First-principles data

r2SCAN gives Sc4GaTe3 [#13] an elastic constant C44 of 46.0 GPa, an elastic constant C55 of 49.0 GPa, an elastic constant C66 of 38.2 GPa, an elastic constant C15 of -13.6 GPa, an elastic constant C25 of 10.8 GPa and an elastic constant C35 of -0.8 GPa.
r2SCAN predicts that HfFePd6 [#123] has an elastic constant C11 of 256 GPa, an elastic constant C12 of 155 GPa, an elastic constant C13 of 156 GPa, an elastic constant C33 of 253 GPa, an elastic constant C44 of 108 GPa and an elastic constant C66 of 105 GPa.
r2SCAN gives La2CoNiSi4 [#38] an elastic constant C11 of 206 GPa, an elastic constant C12 of 64.1 GPa, an elastic constant C13 of 82.6 GPa, an elastic constant C22 of 173 GPa, an elastic constant C23 of 72.7 GPa and an elastic constant C33 of 182 GPa.
r2SCAN predicts that LaPd4Pt2 [I4/mmm] has an elastic constant C11 of 211 GPa, an elastic constant C12 of 167 GPa, an elastic constant C13 of 110 GPa, an elastic constant C33 of 278 GPa, an elastic constant C44 of 46.2 GPa and an elastic constant C66 of 56.2 GPa.
r2SCAN+rVV10 gives Sr5Sn2As6 [#55] an elastic constant C11 of 77.4 GPa, an elastic constant C12 of 33.4 GPa, an elastic constant C13 of 19.0 GPa, an elastic constant C22 of 76.5 GPa, an elastic constant C23 of 26.9 GPa and an elastic constant C33 of 94.0 GPa.
r2SCAN+rVV10 gives C17H14CuN5S [#2] an elastic constant C44 of 6.1 GPa, an elastic constant C55 of 12.0 GPa, an elastic constant C66 of 3.6 GPa, an elastic constant C14 of 1.7 GPa, an elastic constant C15 of -3.8 GPa and an elastic constant C16 of 1.4 GPa.
r2SCAN gives mullite-type Bi2Al4O9 an elastic constant C44 of 89.1 GPa, an elastic constant C55 of 64.3 GPa and an elastic constant C66 of 105 GPa.
r2SCAN predicts that YNi3ZnAl [#10] has an elastic constant C11 of 220 GPa, an elastic constant C12 of 99.5 GPa, an elastic constant C13 of 80.3 GPa, an elastic constant C22 of 242 GPa, an elastic constant C23 of 90.6 GPa and an elastic constant C33 of 211 GPa.